Calculated properties

At the r2SCAN level, BaP3 in C2/m shows a unit-cell volume of 400.3 Å³, a number of atoms in the cell of 16 and a volume per atom of 25.02 Å³.

At the r2SCAN level, monoclinic CuP₂Se in C2/m shows a unit-cell volume of 308.6 Å³ and a number of atoms in the cell of 16.

According to AM05, orthorhombic MoCu₂Ru₂Ni₃ in Pmm2 has a unit-cell volume (8 atoms) of 96.43 Å³ and a volume per atom of 12.05 Å³.

At the r2SCAN+U level, La2MnTcO6 in R-3 shows a unit-cell volume (hexagonal axes) of 388.2 Å³, a number of atoms in the cell of 30 and a volume per atom of 12.94 Å³.